Dy2NiMnO6 [P21/c]
functional: r2SCAN+U
remark: 4f moments left out
magnetic moment: 5.0 μB per formula unit

Y2FeMoO6 [P21/c]
functional: r2SCAN+U
magnetic moment: 2.0 μB per formula unit

SnCu3O4 [Fmm2]
functional: PBEsol
remark: another spin order may be lower
magnetic moment: 0.75 μB per formula unit

CoPtCu [P3m1]
functional: PBE
remark: another spin order may be lower
magnetic moment: 1.94 μB per formula unit

YCuAl [P-62m]
functional: r2SCAN
magnetic moment: 0.00 μB per formula unit

LuHf2Pt3Sn2Bi [Cmc2_1]
functional: r2SCAN
magnetic moment: 0.00 μB per formula unit

Mn2CrVSe6 [R3]
functional: r2SCAN
magnetic moment: 13.0 μB per formula unit

CaMg7Si8As16 [P1]
functional: r2SCAN
magnetic moment: 0.00 μB per formula unit